Simulation summary

| Compound | Space group | Theory | Elastic tensor component C11 [GPa] | Elastic tensor component C12 [GPa] | Elastic tensor component C13 [GPa] | Elastic tensor component C33 [GPa] | Elastic tensor component C44 [GPa] | Elastic tensor component C14 [GPa] |
|---|---|---|---|---|---|---|---|---|
| Y4Zn2InAl intermetallic | R-3m | DFT (r2SCAN) | 132 | 37.5 | 26.9 | 141 | 35.0 | -17.2 |
| In6AsO12 | R-3 | DFT (r2SCAN) | 193 | 95.7 | 83.2 | 228 | 54.7 | -5.3 |